Calculated properties

When La3InS6 [Pnn2, orthorhombic] is calculated with r²SCAN, the cell volume V is 974.4 Å³ and the number of atoms in the cell is 40. When NbMnB2 [Pnma, orthorhombic] is calculated with r²SCAN, the conventional cell volume is 157.8 Å³ and the number of formula units Z is 4. When TiMn2Pt3Sb3 [Imm2, orthorhombic] is calculated with r²SCAN, the unit cell volume is 361.6 Å³ and the number of atoms in the cell is 18. When Cs2BeTi3O8 [P2_1, monoclinic] is calculated with r²SCAN, the volume of the unit cell (28 atoms) is 509.0 Å³.